First-principles data

RPA@r2SCAN predicts that SrPtAs in I41md has an energy relative to the P63/mmc structure of -5.04 meV/atom. HSE06 + SOC gives electrons in Tl₂Au₂P₂Se₆ in C2/m, no. 12 a Seebeck coefficient at 300 K (doping 1e+18 per cm³) of -426 μV/K, a Seebeck coefficient at 300 K (doping 1e+19 per cm³) of -240 μV/K, a Seebeck coefficient at 300 K (doping 1e+20 per cm³) of -105 μV/K and a Seebeck coefficient at 300 K (doping 1e+21 per cm³) of -23 μV/K.